Ba$_3$Y$_2$MoO$_9$ (space group P$\bar{3}$m1, no. 164) / r2SCAN / calculated min. direct gap 2.292 eV